Crystal, Symmetry, Method, Result
TiGa3Si2, Pmm2, r²SCAN, unit cell volume 1328 Å³; number of atoms in the cell 78
Ru2Ni3PtAl6, P4/mmm, r²SCAN, conventional cell volume (12 atoms) 153.1 Å³
cubic Eu1 In2 O4, Fd-3m, r2SCAN+rVV10, volume of the conventional unit cell (56 atoms) 833.3 Å³; volume per atom 14.88 Å³
tetragonal La2 O5 Re1, I4/m, r2SCAN+rVV10, volume of the conventional unit cell (Z = 4) 477.8 Å³
rhombohedral ordered AgTa0.5Nb0.5O3, R-3, MACE-MPA-0 (machine-learned potential), "volume of the conventional unit cell (hexagonal axes, 30 atoms) 376.7 Å³; volume per atom 12.56 Å³"
monoclinic caesium tetrachloroaurate, C2/c, PET-OMAD-S+D3(BJ) (machine-learned potential), volume of the unit cell 690.5 Å³; number of formula units Z 4
tetragonal tungsten digermanide, I4/mmm, LAK, unit cell volume 92.04 Å³; number of atoms in the cell 6
cubic ordered Cs0.75Na0.25NbO3, Im-3m, HSE06, unit cell volume (40 atoms) 534.0 Å³; volume per atom 13.35 Å³
PbMoS4, Cmmm, MACE-MPA-0 (machine-learned potential), volume of the unit cell (12 atoms) 297.2 Å³
cubic C1 Sn1 Ti3, Pm-3m, PBEsol, unit cell volume 73.88 Å³; number of formula units Z 1
HfTiSSe3, C2/m, rVV10, volume of the unit cell 562.9 Å³; number of formula units Z 4; volume per atom 23.45 Å³
orthorhombic Al1 Cu1 Zr2, Pmmm, PBEsol, unit-cell volume 70.56 Å³; number of atoms in the cell 4
monoclinic Ir1 Os2, C2/m, r²SCAN, cell volume V (Z = 4) 169.8 Å³
tetragonal Co3 Fe1, P4/mmm, CHGNet 0.3.0 (machine-learned potential), cell volume (Z = 1) 43.75 Å³; volume per atom 10.94 Å³
tetragonal Hf1 Ni2 O4, I41/amd, r2SCAN+U, unit cell volume (28 atoms) 281.4 Å³; volume per atom 10.05 Å³
monoclinic ordered Ca2SnSe0.5S3.5, Pm, r2SCAN+SOC, cell volume V (14 atoms) 325.9 Å³
monoclinic Al2 Se2 Te2 Zn1, C2, r2SCAN+rVV10, cell volume V (Z = 2) 380.4 Å³
monoclinic Ag2 Al2 S3 Se1, C2, HSE06, cell volume V 355.1 Å³; number of formula units Z 2
monoclinic La1 S6 Sb3, P21/m, r2SCAN+D4, cell volume V 514.8 Å³; number of atoms in the cell 20
tetragonal Ni9 Sn2 Zn1, P4/mmm, PET-OMat-S (machine-learned potential), unit cell volume 148.8 Å³; number of atoms in the cell 12
Co4Ni3Cu, I4/mmm, r²SCAN, unit cell volume 172.6 Å³; number of formula units Z 2
Na4SnSe4, P-421c, r²SCAN, conventional cell volume (Z = 2) 486.7 Å³
tetragonal Ge1 Li2 Pb1 S4, I-4, SevenNet-0+D3(BJ) (machine-learned potential), unit-cell volume 367.0 Å³; number of atoms in the cell 16; volume per atom 22.94 Å³
SnHfSi2O8, C2/m, r²SCAN, cell volume V (24 atoms) 239.5 Å³
tetragonal potassium metaniobate, P4mm, r²SCAN, cell volume 64.89 Å³; number of formula units Z 1; volume per atom 12.98 Å³
trigonal Br1 Cs3 F2, P-3m1, r²SCAN, conventional cell volume 197.5 Å³; number of atoms in the cell 6
LiIn, Pm-3m, r²SCAN, conventional cell volume 38.44 Å³; number of formula units Z 1
MnTh2N3, Immm, r²SCAN, unit cell volume (Z = 2) 173.2 Å³
orthorhombic F3 H2 N1 Zn2, Pmn21, HSE06, unit cell volume 188.5 Å³; number of formula units Z 2
hexagonal As1 Cu1 Mg1, P63mc, r²SCAN, cell volume V (6 atoms) 97.98 Å³
HfZr5N6, P-6m2, r²SCAN, unit cell volume (Z = 1) 143.7 Å³
monoclinic F1 Rb1 S2 Zr1, P21/m, r2SCAN+rVV10, cell volume V 243.8 Å³; number of formula units Z 2